First-principles data

LDA+U run on MnO in No. 36 finished: unit cell volume = 101.7 Å³, number of atoms in the cell = 8
PET-OMat-S (machine-learned potential) run on Y5Ga2N7 in No. 160 finished: unit cell volume (hexagonal axes, 42 atoms) = 696.6 Å³, volume per atom = 16.58 Å³
GGA-PBEsol run on LaAuAl6 in No. 123 finished: unit cell volume = 158.9 Å³, number of formula units Z = 1
GGA-PBEsol run on W2Co3Pt4 in C2/m finished: unit cell volume (18 atoms) = 243.1 Å³
GGA-PBEsol run on TiCo in P-6m2 finished: unit cell volume = 25.88 Å³, number of atoms in the cell = 2
GGA-PBEsol run on BaGe in No. 63 finished: unit cell volume (8 atoms) = 252.5 Å³
rVV10 run on Sn3Te2I2 in No. 12 finished: unit cell volume (Z = 2) = 532.3 Å³
MS0 run on CrB-type YGe in No. 63 finished: unit cell volume (8 atoms) = 180.2 Å³, volume per atom = 22.53 Å³
r²SCAN+rVV10 run on Hf3CuGa3 in No. 12 finished: unit cell volume (Z = 4) = 481.6 Å³
r²SCAN run on Cu2AlBS4 in No. 82 finished: unit cell volume = 258.1 Å³, number of atoms in the cell = 16
r²SCAN run on HfTiO4 in No. 13 finished: unit cell volume (12 atoms) = 152.4 Å³, volume per atom = 12.70 Å³
r²SCAN+rVV10 run on RbInBr2 in No. 59 finished: unit cell volume (8 atoms) = 301.8 Å³
rev-vdW-DF2 run on BiSI in No. 62 finished: unit cell volume (Z = 4) = 407.9 Å³
GGA-PBE run on LiCoO2 in No. 123 finished: unit cell volume (Z = 1) = 32.92 Å³
r²SCAN run on Cr2Ti2CN3 in I4/mmm finished: unit cell volume = 148.8 Å³, number of formula units Z = 2, volume per atom = 9.300 Å³
PET-MAD-S 1.6 (machine-learned potential) run on LaGa6 in No. 221 finished: unit cell volume (7 atoms) = 197.3 Å³
AM05 run on MgO in P3m1 finished: unit cell volume (12 atoms) = 147.1 Å³
r²SCAN run on Cu2Al3 in No. 164 finished: unit cell volume (5 atoms) = 72.70 Å³
rev-vdW-DF2 run on Sr2Zn2In2Cd3Ga in No. 5 finished: unit cell volume (Z = 2) = 499.9 Å³
r²SCAN run on PrCu2Ge2 in No. 139 finished: unit cell volume = 176.6 Å³, number of atoms in the cell = 10
PBE+D3(BJ) run on TaNbSSe3 in P3m1 finished: unit cell volume (12 atoms) = 242.4 Å³
HSE06 run on ZrTiPt2Pd4 in No. 123 finished: unit cell volume (8 atoms) = 122.8 Å³
GFN1-xTB (tight binding) run on B4NP2As in Pm finished: unit cell volume = 85.23 Å³, number of formula units Z = 1
r²SCAN run on GeSi3O8 in Cc finished: unit cell volume (48 atoms) = 567.4 Å³